Calculated properties

When TiInF6 in P-1, triclinic is calculated with r²SCAN+U, the unit cell volume (8 atoms) is 113.1 Å³.
When Ru3Co2Al5 in R-3m is calculated with GGA-PBEsol, the unit cell volume (hexagonal axes) is 374.4 Å³ and the number of atoms in the cell is 30.
When NiCo2RuSi8 in Pmmm, orthorhombic is calculated with r²SCAN, the unit cell volume (Z = 1) is 158.2 Å³.
We ran r²SCAN on ScYF6 in Fm-3m, cubic and found that its unit cell volume is 589.1 Å³ and its number of atoms in the cell is 32.
When Sn3GeSi2 in I-4m2 is calculated with r²SCAN, the unit cell volume (12 atoms) is 332.2 Å³.
We ran MACE-MPA-0 (machine-learned potential) on AlZr2B in R-3m, rhombohedral and found that its unit cell volume (hexagonal axes, 12 atoms) is 215.5 Å³.
We ran r²SCAN+D4 on PH4F in R3m and found that its unit cell volume (hexagonal axes, 18 atoms) is 201.6 Å³.
When Li2SiSe3 in Cc, monoclinic is calculated with LDA, the unit cell volume is 523.8 Å³, the number of atoms in the cell is 24 and the volume per atom is 21.83 Å³.